With HSE06, we obtain for a complex of substitutional Be on the Ga site and a H interstitial defect in GaAs (remark: shallow levels aren't counted) an only stable defect charge of 0 e.
Calculations on a complex of substitutional Al on the Zn site and substitutional In on the Zn site in ZnO with HSE06 (remark: shallow levels aren't counted) yield an only stable defect charge of 2 e.